Formula; Symmetry; System; Functional; Result
O9 Te4; R-3; Sb_{Te} defect; the study of a defect (r2SCAN+rVV10, against HSE06's band edges, with one trapped carrier's self-interaction removed); defect formation energy E_f (EF at midgap, most favorable chemical potentials) 1.69 eV
langasite-type La3Ga5ZrO14; -; Cu_{i} defect; the study of a defect (r2SCAN, against HSE06's band edges); "defect formation energy E_f (EF at midgap, most favorable chemical potentials) 1.69 eV; Cu_i formation energy (EF at midgap, elemental Cu reference) 1.69 eV"
Ag2 Cd1 Se3 Si1 Te1; Cm; Zn_{Si} defect; the study of a defect (r2SCAN+rVV10, against HSE06's band edges); defect formation energy E_f (EF at midgap, most favorable chemical potentials) 1.00 eV
epsilon-bismuth(III) oxide; -; Fe_{i} defect; the study of a defect (r2SCAN, against HSE06's band edges); "defect formation energy E_f (EF at midgap, most favorable chemical potentials) 1.06 eV; midgap interstitial formation energy E_form relative to the elemental phase 0.04 eV"